Simulation summary

WMoSe4 (P-6m2), F on Se's site, site 2i at 2/3 1/3 0.37, in the growth that favours it most | r2SCAN+rVV10 with HSE06 band edges | formation energy with Fermi level at valence band top (charge +1): 1.13 eV | formation energy with Fermi level at valence band top (charge 0): 1.66 eV | formation energy with Fermi level at valence band top (charge -1): 3.01 eV
Cu$_{2}$Sr$_{4}$O$_{7}$ (P2$_{1}$/c, monoclinic), substitutional Ni on the Cu site, host decomposition products as atomic reservoirs | r2SCAN with HSE06 band edges | formation energy with Fermi level at valence band top (charge 0): 0.40 eV
ErPO4 (I41/amd), Mn on Er's site, in the growth that favours it most | r2SCAN with HSE06 band edges | formation energy with Fermi level at valence band top (charge -1): 3.33 eV | formation energy with Fermi level at valence band top (charge -2): 11.71 eV | formation energy with Fermi level at valence band top (charge -3): 18.95 eV | formation energy with Fermi level at valence band top (charge -4): 26.86 eV
CaSiN2 (Pbca), S on N's site, site 8c at 0.15 0.72 0.04, in the growth that favours it most | r2SCAN with HSE06 band edges | formation energy with Fermi level at valence band top (charge +1): 0.44 eV | formation energy with Fermi level at valence band top (charge -1): 8.38 eV
monoclinic copper germanium sulfide, Cu-on-Ge antisite, in the growth environment that most promotes this defect | r2SCAN with HSE06 band edges (remark: further charges may be stable) | formation energy with Fermi level at valence band top (charge 0): 1.82 eV | formation energy with Fermi level at valence band top (charge -1): 2.06 eV | formation energy with Fermi level at valence band top (charge -2): 2.63 eV | formation energy with Fermi level at valence band top (charge -3): 4.25 eV
alpha-beryllium iodide (Ibam, orthorhombic), missing Be atom, host decomposition products as atomic reservoirs | r2SCAN+rVV10 with HSE06 band edges | formation energy with Fermi level at valence band top (charge +2): 3.34 eV | formation energy with Fermi level at valence band top (charge +1): 2.92 eV | formation energy with Fermi level at valence band top (charge 0): 3.24 eV | formation energy with Fermi level at valence band top (charge -1): 4.46 eV | formation energy with Fermi level at valence band top (charge -2): 6.76 eV
Mg4ZnO5 (C2/m), Al on Zn's site, in the growth that favours it most | r2SCAN with HSE06 band edges | formation energy with Fermi level at valence band top (charge +1): -2.73 eV | formation energy with Fermi level at valence band top (charge 0): 2.64 eV
TiMg$_{3}$SrN$_{4}$ (I4$_{1}$/a, tetragonal), substitutional vanadium on the Mg site, 16f (0.02, 0.41, 0.06), growth conditions giving the lowest defect formation energy | r2SCAN with HSE06 band edges | formation energy with Fermi level at valence band top (charge -3): 12.40 eV